Sc-Mg-Fe compound Sc2Mg2Fe (#139) | DFT (r2SCAN) | ΔE_hull: 31 meV/atom | atomisation energy per atom: 3.27 eV per atom | total DOS at the Fermi energy: 0.62 per eV per atom | bare linear specific-heat coefficient γ_b: 7.30 mJ/(mol K²) | ρ: 3.13 g/cm3
MgCuSn (P-62m) | DFT (r2SCAN) | ΔE_hull: 110 meV/atom | atomisation energy per atom: 3.03 eV per atom | total DOS at the Fermi energy: 0.28 per eV per atom | bare linear specific-heat coefficient γ_b: 2.01 mJ/(mol K²) | ρ: 6.16 g/cm3 | ΔE_f with SOC: -0.078 eV per atom
ScZnSi (scandium zinc silicide) (#194) | DFT (r2SCAN) | ΔE_hull: 29 meV/atom | atomisation energy per atom: 3.96 eV per atom | total DOS at the Fermi energy: 0.37 per eV per atom | bare linear specific-heat coefficient γ_b: 2.64 mJ/(mol K²) | ρ: 4.64 g/cm3
Mg-Zn-Al compound Mg16ZnAl12 (#217) | DFT (r2SCAN) | ΔE_hull: 31 meV/atom | atomisation energy per atom: 2.47 eV per atom | total DOS at the Fermi energy: 0.29 per eV per atom | bare linear specific-heat coefficient γ_b: 20.0 mJ/(mol K²) | ρ: 2.27 g/cm3
EuMo6S8 (europium molybdenum sulfide) (#148) | DFT (r2SCAN) | ΔE_hull: 0.0 meV/atom | atomisation energy per atom: 5.03 eV per atom | total DOS at the Fermi energy: 0.72 per eV per atom | bare linear specific-heat coefficient γ_b: 25.6 mJ/(mol K²) | ρ: 5.78 g/cm3
LaRh2O5 (Pnma) | DFT (r2SCAN) | ΔE_hull: 4 meV/atom | atomisation energy per atom: 5.47 eV per atom | total DOS at the Fermi energy: 0.27 per eV per atom | bare linear specific-heat coefficient γ_b: 5.12 mJ/(mol K²) | ρ: 7.50 g/cm3
Ca-La-Ag compound CaLaAg4 (#216) | DFT (r2SCAN) | ΔE_hull: 76 meV/atom | atomisation energy per atom: 3.13 eV per atom | total DOS at the Fermi energy: 0.59 per eV per atom | bare linear specific-heat coefficient γ_b: 8.28 mJ/(mol K²) | ρ: 7.43 g/cm3
BaAg3Si2 (barium silver silicide) (#12) | DFT (r2SCAN) | ΔE_hull: 92 meV/atom | atomisation energy per atom: 3.50 eV per atom | total DOS at the Fermi energy: 0.48 per eV per atom | bare linear specific-heat coefficient γ_b: 6.84 mJ/(mol K²) | ρ: 6.66 g/cm3
BaSrMgAl (F-43m) | DFT (r2SCAN) | ΔE_hull: 103 meV/atom | atomisation energy per atom: 2.36 eV per atom | total DOS at the Fermi energy: 0.93 per eV per atom | bare linear specific-heat coefficient γ_b: 8.80 mJ/(mol K²) | ρ: 3.20 g/cm3
PdRhIrO6 (palladium rhodium iridium oxide) (#163) | DFT (r2SCAN) | ΔE_hull: 110 meV/atom | atomisation energy per atom: 4.44 eV per atom | total DOS at the Fermi energy: 0.24 per eV per atom | bare linear specific-heat coefficient γ_b: 4.95 mJ/(mol K²) | ρ: 8.61 g/cm3 | ΔE_f with SOC: -0.706 eV per atom
EuPaAs2 (europium protactinium arsenide) (#166) | r²SCAN+rVV10 | ΔE_hull: 3 meV/atom | atomisation energy per atom: 5.26 eV per atom | total DOS at the Fermi energy: 0.93 per eV per atom | bare linear specific-heat coefficient γ_b: 8.76 mJ/(mol K²) | ρ: 8.48 g/cm3 | ΔE_f with SOC: -1.436 eV per atom
Mg-Bi compound Mg5Bi2 (#15) | r²SCAN+rVV10 | ΔE_hull: 146 meV/atom | atomisation energy per atom: 2.10 eV per atom | total DOS at the Fermi energy: 0.38 per eV per atom | bare linear specific-heat coefficient γ_b: 6.30 mJ/(mol K²) | ρ: 5.11 g/cm3 | ΔE_f with SOC: -0.059 eV per atom
Hf4Ni3Pd (Pmm2) | DFT (r2SCAN) | ΔE_hull: 24 meV/atom | atomisation energy per atom: 5.97 eV per atom | total DOS at the Fermi energy: 0.59 per eV per atom | bare linear specific-heat coefficient γ_b: 11.12 mJ/(mol K²) | ρ: 12.42 g/cm3 | ΔE_f with SOC: -0.534 eV per atom
SrBiRhO6 (strontium bismuth rhodium oxide) (#163) | DFT (r2SCAN) | ΔE_hull: 79 meV/atom | atomisation energy per atom: 4.34 eV per atom | total DOS at the Fermi energy: 0.28 per eV per atom | bare linear specific-heat coefficient γ_b: 5.85 mJ/(mol K²) | ρ: 6.13 g/cm3 | ΔE_f with SOC: -1.337 eV per atom
Ti2Cr3Si4 (titanium chromium silicide) (#14) | DFT (r2SCAN) | ΔE_hull: 19 meV/atom | atomisation energy per atom: 4.77 eV per atom | total DOS at the Fermi energy: 0.38 per eV per atom | bare linear specific-heat coefficient γ_b: 8.01 mJ/(mol K²) | ρ: 5.08 g/cm3
LaCeNi2Ge4 (lanthanum cerium nickel germanide) (#38) | DFT (r2SCAN) | ΔE_hull: 1 meV/atom | atomisation energy per atom: 4.88 eV per atom | total DOS at the Fermi energy: 0.57 per eV per atom | bare linear specific-heat coefficient γ_b: 10.80 mJ/(mol K²) | ρ: 7.51 g/cm3
Mo-Ni-Pd compound Mo2NiPd6 (#69) | DFT (r2SCAN) | ΔE_hull: 37 meV/atom | atomisation energy per atom: 4.55 eV per atom | total DOS at the Fermi energy: 0.83 per eV per atom | bare linear specific-heat coefficient γ_b: 17.55 mJ/(mol K²) | ρ: 11.3 g/cm3
V12AuSi3 (vanadium gold silicide) (#47) | DFT (r2SCAN) | ΔE_hull: 16 meV/atom | atomisation energy per atom: 4.99 eV per atom | total DOS at the Fermi energy: 1.15 per eV per atom | bare linear specific-heat coefficient γ_b: 43.5 mJ/(mol K²) | ρ: 7.01 g/cm3 | ΔE_f with SOC: -0.408 eV per atom
Na4Rh3TcS8 (sodium rhodium technetium sulfide) (#166) | DFT (r2SCAN) | ΔE_hull: 54 meV/atom | atomisation energy per atom: 4.05 eV per atom | total DOS at the Fermi energy: 0.13 per eV per atom | bare linear specific-heat coefficient γ_b: 4.8 mJ/(mol K²) | ρ: 4.40 g/cm3
PaPuV2O8 (P1) | DFT (r2SCAN) | ΔE_hull: 46 meV/atom | atomisation energy per atom: 6.69 eV per atom | total DOS at the Fermi energy: 0.20 per eV per atom | bare linear specific-heat coefficient γ_b: 5.6 mJ/(mol K²) | ρ: 8.31 g/cm3 | ΔE_f with SOC: -3.228 eV per atom
Ru2GaP (ruthenium gallium phosphide) (#123) | DFT (r2SCAN) | ΔE_hull: 117 meV/atom | atomisation energy per atom: 5.10 eV per atom | total DOS at the Fermi energy: 0.19 per eV per atom | bare linear specific-heat coefficient γ_b: 1.84 mJ/(mol K²) | ρ: 9.76 g/cm3
La-Ni-Pt-Ga compound La2Ni3PtGa4 (#115) | DFT (r2SCAN) | ΔE_hull: 32 meV/atom | atomisation energy per atom: 4.57 eV per atom | total DOS at the Fermi energy: 0.67 per eV per atom | bare linear specific-heat coefficient γ_b: 15.8 mJ/(mol K²) | ρ: 8.63 g/cm3 | ΔE_f with SOC: -0.683 eV per atom
CuPdO2 (copper palladium oxide) (#47) | r²SCAN+U | ΔE_hull: 60 meV/atom | total DOS at the Fermi energy: 0.14 per eV per atom | bare linear specific-heat coefficient γ_b: 1.28 mJ/(mol K²) | ρ: 7.16 g/cm3
Mg2Pd5As2 (magnesium palladium arsenide) (#123) | DFT (r2SCAN) | ΔE_hull: 76 meV/atom | atomisation energy per atom: 3.80 eV per atom | total DOS at the Fermi energy: 0.31 per eV per atom | bare linear specific-heat coefficient γ_b: 6.66 mJ/(mol K²) | ρ: 8.11 g/cm3
Co1 S1 Se2 Y4 (#10) | DFT (r2SCAN) | ΔE_hull: 55 meV/atom | atomisation energy per atom: 5.23 eV per atom | total DOS at the Fermi energy: 0.23 per eV per atom | bare linear specific-heat coefficient γ_b: 4.32 mJ/(mol K²) | ρ: 5.39 g/cm3
Sr-Mg-Pt-Ga compound Sr2MgPt4Ga3 (#115) | DFT (r2SCAN) | ΔE_hull: 0.0 meV/atom | atomisation energy per atom: 4.58 eV per atom | total DOS at the Fermi energy: 0.44 per eV per atom | bare linear specific-heat coefficient γ_b: 10.3 mJ/(mol K²) | ρ: 9.95 g/cm3 | ΔE_f with SOC: -0.900 eV per atom
Ni5Ge3 (nickel germanide) (#15) | DFT (r2SCAN) | ΔE_hull: 0.0 meV/atom | atomisation energy per atom: 4.63 eV per atom | total DOS at the Fermi energy: 0.56 per eV per atom | bare linear specific-heat coefficient γ_b: 10.64 mJ/(mol K²) | ρ: 8.77 g/cm3
Na-Mg-Cd-Pb compound Na4MgCdPb2 (#187) | DFT (r2SCAN) | ΔE_hull: 0.0 meV/atom | atomisation energy per atom: 1.84 eV per atom | total DOS at the Fermi energy: 0.05 per eV per atom | bare linear specific-heat coefficient γ_b: 0.88 mJ/(mol K²) | ρ: 4.68 g/cm3 | ΔE_f with SOC: -0.260 eV per atom
LiMn5CoP4 (lithium manganese cobalt phosphide) (#38) | DFT (r2SCAN) | ΔE_hull: 62 meV/atom | atomisation energy per atom: 3.85 eV per atom | total DOS at the Fermi energy: 0.37 per eV per atom | bare linear specific-heat coefficient γ_b: 9.7 mJ/(mol K²) | ρ: 5.67 g/cm3
Ba-Zn-Ga compound Ba5Zn5Ga2 (#12) | DFT (r2SCAN) | ΔE_hull: 83 meV/atom | atomisation energy per atom: 2.16 eV per atom | total DOS at the Fermi energy: 0.66 per eV per atom | bare linear specific-heat coefficient γ_b: 18.6 mJ/(mol K²) | ρ: 4.82 g/cm3
Ta6RuRh (I4/mmm) | DFT (r2SCAN) | ΔE_hull: 43 meV/atom | atomisation energy per atom: 7.73 eV per atom | total DOS at the Fermi energy: 0.54 per eV per atom | bare linear specific-heat coefficient γ_b: 10.16 mJ/(mol K²) | ρ: 15.9 g/cm3 | ΔE_f with SOC: -0.303 eV per atom
RbBa2TeO6 (P21/c) | DFT (r2SCAN) | ΔE_hull: 89 meV/atom | atomisation energy per atom: 4.45 eV per atom | total DOS at the Fermi energy: 0.29 per eV per atom | bare linear specific-heat coefficient γ_b: 6.7 mJ/(mol K²) | ρ: 5.45 g/cm3 | ΔE_f with SOC: -2.029 eV per atom